When Bi₄Pd (P4/mmm, #123) is calculated with r2SCAN+rVV10, the elastic shear modulus is 9 GPa and the Young's modulus is 24 GPa.

We ran r²SCAN on GaSc₅ (Cmmm, #65) and found that its elastic shear modulus is 41.1 GPa, its Young's modulus is 101 GPa, its Poisson's ratio σ is 0.23, its crystal density is 3.62 g cm⁻³, its bulk modulus of elasticity is 62.7 GPa and its universal anisotropy index A^U is 0.62.

We ran r²SCAN on Al₂Cu₉Y₃ (Immm, #71) and found that its elastic shear modulus is 38.9 GPa, its Young's modulus is 104 GPa, its Poisson's ratio σ is 0.34, its crystal density is 6.64 g cm⁻³, its bulk modulus of elasticity is 106 GPa and its universal anisotropy index A^U is 0.27.

When AsO₄SrTl (P2₁2₁2₁, #19) is calculated with r²SCAN, the elastic shear modulus is 33 GPa and the Young's modulus is 84 GPa.

When NiPt4Ga (Cmmm) is calculated with r²SCAN, the elastic shear modulus is 76.2 GPa, the Young's modulus is 206 GPa, the Poisson's ratio σ is 0.36, the crystal density is 17.6 g cm⁻³, the bulk modulus of elasticity is 237 GPa and the universal anisotropy index A^U is 0.59.

We ran r²SCAN on LiCuMnSe2 (P3m1) and found that its elastic shear modulus is 15 GPa and its Young's modulus is 40 GPa.

When CrGeRh₂ (I4/mmm, #139) is calculated with r²SCAN, the elastic shear modulus is 97.3 GPa, the Young's modulus is 253 GPa, the Poisson's ratio σ is 0.30, the crystal density is 10.1 g cm⁻³, the bulk modulus of elasticity is 212 GPa and the universal anisotropy index A^U is 0.61.

We ran r²SCAN on Nb₂Si (I4/mcm, #140) and found that its elastic shear modulus is 108 GPa and its Young's modulus is 274 GPa.

As measured, Al3Pd (phase not stated) has a density of 4.583 g/cm³ (X-ray). When Al₃Pd (P2₁/m, #11) is calculated with r²SCAN, the elastic shear modulus is 40.6 GPa, the Young's modulus is 109 GPa, the Poisson's ratio σ is 0.34, the crystal density is 4.98 g cm⁻³, the bulk modulus of elasticity is 104 GPa and the universal anisotropy index A^U is 4.0.

When MoW (Fd3̄m, #227) is calculated with r²SCAN, the elastic shear modulus is 142 GPa, the Young's modulus is 367 GPa, the Poisson's ratio σ is 0.29, the crystal density is 14.7 g cm⁻³, the bulk modulus of elasticity is 297 GPa and the universal anisotropy index A^U is 0.13.

When BiNaO₅Si (P1̄, #2) is calculated with r²SCAN, the elastic shear modulus is 46 GPa and the Young's modulus is 117 GPa.

When Ag₅F₁₂In₂ (C2/m, #12) is calculated with r²SCAN, the elastic shear modulus is 8.4 GPa, the Young's modulus is 23.6 GPa, the Poisson's ratio σ is 0.40, the crystal density is 5.71 g cm⁻³, the bulk modulus of elasticity is 22.9 GPa and the universal anisotropy index A^U is 16.

We ran r2SCAN+U on TaMoO4 (Cmmm) and found that its elastic shear modulus is 86.8 GPa, its Young's modulus is 231 GPa, its Poisson's ratio σ is 0.33, its crystal density is 7.87 g cm⁻³, its bulk modulus of elasticity is 223 GPa and its universal anisotropy index A^U is 3.9.

We ran r²SCAN on Ca2GeSi (P21/m) and found that its elastic shear modulus is 39.9 GPa, its Young's modulus is 96.1 GPa, its Poisson's ratio σ is 0.20, its crystal density is 3.11 g cm⁻³, its bulk modulus of elasticity is 54.1 GPa and its universal anisotropy index A^U is 0.12.

We ran r²SCAN on Al₃Hf₂Zn (P6₃/mmc, #194) and found that its elastic shear modulus is 99.9 GPa, its Young's modulus is 237 GPa, its Poisson's ratio σ is 0.19, its crystal density is 8.29 g cm⁻³, its bulk modulus of elasticity is 127 GPa and its universal anisotropy index A^U is 0.02.

When Hg₃Li₄Sb (I4/mmm, #139) is calculated with r2SCAN+rVV10, the elastic shear modulus is 20 GPa and the Young's modulus is 50 GPa.